Calculated properties

- Mn3Ga (Pmm2): HSE06 (remark: another spin order may be lower) magnetic moment 12.39 μB/formula unit
- monoclinic magnesium vanadium oxide MgV6O15 (Cm, No. 8): r2SCAN (remark: the magnetic order is undecided) net moment 2.00 μB/formula unit
- orthorhombic Co5Ni3Fe2 intermetallic (Amm2, No. 38): HSE06 (remark: another spin order may be lower) total spin moment 17.70 μB/formula unit
- rhombohedral scandium aluminate (ScAlO3) (R3c, No. 161): r2SCAN magnetic moment per formula unit 0.00 μB
- hexagonal Y3Sc intermetallic (P-6m2, No. 187): r2SCAN net moment per formula unit 2.71 μB
- tetragonal Y2Cu2In intermetallic (P4/mbm, No. 127): PBE magnetic moment 0.00 μB per formula unit
- orthorhombic barium yttrium copper sulfide BaYCuS3 (Cmcm, No. 63): r2SCAN total magnetic moment per formula unit 0.00 μB
- tetragonal vanadium copper antimonide VCu4Sb (P4/mmm, No. 123): r2SCAN net magnetic moment 0.00 μB per formula unit